Sc2Fe3Co (P-43m) by r²SCAN → volume of the unit cell (Z = 4) 346.3 Å³